DFT results

compound & symmetry & theory & E$_b$ (indirect exciton, incl. ionic screening) [eV] \\
\hline
Tl$_3$BiF$_6$ & R3 & Pollmann-Büttner model on r²SCAN+rVV10, with the ions' screening, across the indirect gap & 0.4094 \\